According to r²SCAN, NaCl-type radium oxide has a cell volume per atom of 23.5 Å^3/atom.
According to r²SCAN, Ca2Co3Si3Zr2 in P4/nmm, no. 129 (remark: the magnetic order is undecided) has a total magnetic moment per atom of 0.00 μB/atom.
At the GGA-PBEsol level, C2SiTa in R3m, no. 160 shows a computed energy band gap of 0.00 eV.
According to r²SCAN, CeLiOP in P4/nmm, no. 129 has a formation energy from the elements of -2.14 eV/atom.